Ti3Zn2Si in P4/mmm
functional: PET-OMat-S (machine-learned potential)
Voigt–Reuss–Hill shear modulus: 45.19 GPa
aggregate Young's modulus Y (VRH): 119.7 GPa
elastic stiffness c11: 161.3 GPa
elastic stiffness c12: 80.80 GPa
elastic stiffness c13: 93.92 GPa
elastic stiffness c33: 165.0 GPa

manganese dicyanamide in #136
functional: DFT-r2SCAN
average phonon frequency of the Mn atoms: 169 1/cm
average phonon frequency of the C atoms: 837 1/cm
average phonon frequency of the N atoms: 580 1/cm

Rb2AgO(NO3) in #25
functional: DFT-r2SCAN
density: 3.86 g/cm3
formation energy ΔEcp relative to the most competing phases: 74 meV atom⁻¹
cohesive energy: 3.45 eV per atom

YNiZnGe2 in I-4m2
functional: DFT-r2SCAN
remark: metallic, and in good metals electrons carry most of the heat
electron thermal conductivity ke at 300 K (WF law): 42 W/m-K
bulk/shear modulus ratio: 1.93
longitudinal wave velocity: 5.14 km/s
vt: 2.85 km/s
mean sound velocity vm: 3.17 km/s
Debye temperature θD: 369 K
κL,min: 0.92 W/m-K

LaCuGe in #109
functional: DFT-r2SCAN
La-site Vzz: -6.23 ×10²¹ V/m²
quadrupole asymmetry parameter for lanthanum: 0.59
size of the La NMR quadrupolar coupling CQ: 31.1 MHz
highest La NQR frequency: 6.41 MHz
Cu-site Vzz: 9.28 ×10²¹ V/m²
quadrupole asymmetry parameter for copper: 0.04

orthorhombic silicon disulfide
functional: r2SCAN+rVV10
κL along a at 300 K (BTE, r2SCAN): 1.07 W/m-K
lattice contribution to the thermal conductivity along b at 300 K (Boltzmann transport, r2SCAN meta-GGA): 1.21 W/m-K
c-axis lattice thermal conductivity at 300 K from the Boltzmann transport equation with r2SCAN: 35.25 W/m-K
cutoff MFP giving half of the total lattice thermal conductivity at 300 K by the BTE with the r2SCAN meta-GGA: 29.3 nm
mean κ_lat at 300 K with no phonon–isotope scattering (r2SCAN phonon BTE): 12.73 W/m-K
τ_4ph⁻¹/τ_tot⁻¹ for heat-carrying modes (r2SCAN-BTE, T = 300 K): 20.4 %

FrCoTiOF5 in #74
functional: r2SCAN+U shifted to the HSE06 gap
long-wavelength limit of the optical refractive index n∞: 1.71
optical permittivity ε_opt: 2.93
n(589 nm): 1.75
long-wavelength birefringence: 0.245
birefringence value (Δn) at λ = 589 nm: 0.295
reciprocal dispersive power: 24

In0.1875Al0.0625Ga0.75As/In0.0625Ga0.9375As on GaAs(001)
functional: HSE06 + spin-orbit coupling
band offset CBM(In0.0625Ga0.9375As) − CBM(In0.1875Al0.0625Ga0.75As): 0.0545 eV
band offset VBM(In0.1875Al0.0625Ga0.75As) − VBM(In0.0625Ga0.9375As): 0.0152 eV
computed band gap of In0.1875Al0.0625Ga0.75As: 1.12 eV
computed band gap of In0.0625Ga0.9375As: 1.19 eV

germanium diarsenide in #55, negative charge carriers (e⁻)
functional: HSE06 + spin-orbit coupling
maximum S²σ/τ at 300 K for abs(S) ≥ 100 μV/K: 11 ×10¹⁰ W/(m K² s)

HfZrIn2N4 in Imma
functional: PET-MAD-S 1.6 (machine-learned potential)
formation energy from the elements: -0.9 eV per atom

V3Mn2C4 in #164, double counting: fixed, bands: r2scan, kelvin: 600
functional: r2SCAN+DMFT at 600 K with a fixed double counting
DMFT magnetic-ion character of the band-edge states (lesser of the two edge values, 0 if there is no gap or a broad band defines it): 0.00 %

wurtzite GaN in P63mc, holes
functional: HSE06 + spin-orbit coupling
Seebeck coefficient α for a doping density of 1e+18/cm³ at 600 K: 709 uV/K
Seebeck coefficient α for a doping density of 1e+19/cm³ at 600 K: 511 uV/K
Seebeck coefficient α for a doping density of 1e+20/cm³ at 600 K: 315 uV/K
Seebeck coefficient α for a doping density of 1e+21/cm³ at 600 K: 136 uV/K

ZrNbS4 in P-3m1
functional: r2SCAN+rVV10
formation energy from the elements: -1.4 eV per atom

Sc6Al2CO in #225
functional: SCAN
formation energy from the elements: -1.2 eV per atom

CaLa2Rh2 in #127
functional: DFT-r2SCAN
abs. cross section per particle volume (small sphere in water, 400–700 nm): 14 μm²/μm³
abs. cross section per particle volume (small sphere in water, 700–1350 nm): 4.3 μm²/μm³

Ca2RhN2 in #12
functional: DFT-r2SCAN
density of states at the Fermi level: 0.17 per eV per atom